Compound	Space group	Functional	Result
CuMgZn2Se4	I-42m	r²SCAN	rms displacement at 298 K (Cu, c) 0.113 Å; rms displacement at 298 K (Cu, perpendicular to c) 0.128 Å; rms displacement at 298 K (Mg, c) 0.124 Å; rms displacement at 298 K (Mg, perpendicular to c) 0.127 Å; rms displacement at 298 K (Zn, c) 0.123 Å; rms displacement at 298 K (Zn, perpendicular to c) 0.123 Å
CaTaWO6	P42nm	r²SCAN+U	rms displacement at 298 K (O, c) 0.075 Å; rms displacement at 298 K (O, perpendicular to c) 0.084 Å
GeSi2S6	C2/c	r²SCAN	rms displacement at 298 K (Ge, a) 0.095 Å; rms displacement at 298 K (Ge, b) 0.100 Å; rms displacement at 298 K (Ge, c) 0.113 Å; rms displacement at 298 K (Si, a) 0.099 Å; rms displacement at 298 K (Si, b) 0.095 Å; rms displacement at 298 K (Si, c) 0.097 Å
Ba2SrCaSb2O	Immm	r²SCAN+rVV10	rms displacement at 298 K (O, a) 0.107 Å; rms displacement at 298 K (O, b) 0.084 Å; rms displacement at 298 K (O, c) 0.145 Å
ordered Sn0.5Ge0.5O2	Cmmm	r²SCAN	rms displacement at 298 K (Sn, a) 0.056 Å; rms displacement at 298 K (Sn, b) 0.056 Å; rms displacement at 298 K (Sn, c) 0.044 Å; rms displacement at 298 K (Ge, a) 0.050 Å; rms displacement at 298 K (Ge, b) 0.060 Å; rms displacement at 298 K (Ge, c) 0.051 Å
BaLaAlO4	P212121	r²SCAN	rms displacement at 298 K (Al, a) 0.065 Å; rms displacement at 298 K (Al, b) 0.070 Å; rms displacement at 298 K (Al, c) 0.065 Å; rms displacement at 298 K (O, a) 0.094 Å; rms displacement at 298 K (O, b) 0.098 Å; rms displacement at 298 K (O, c) 0.096 Å
Ca5Ga3	I4/mcm	r²SCAN	rms displacement at 298 K (Ca, c) 0.135 Å; rms displacement at 298 K (Ca, perpendicular to c) 0.125 Å; rms displacement at 298 K (Ga, c) 0.136 Å; rms displacement at 298 K (Ga, perpendicular to c) 0.115 Å
TiAl3-type Pd3In	I4/mmm	r²SCAN	rms displacement at 298 K (Pd, c) 0.086 Å; rms displacement at 298 K (Pd, perpendicular to c) 0.083 Å; rms displacement at 298 K (In, c) 0.083 Å; rms displacement at 298 K (In, perpendicular to c) 0.082 Å